Compound	Space group	Method	E_form [eV atom⁻¹]
NiCo3B4	Pm	DFT (r2SCAN)	-0.28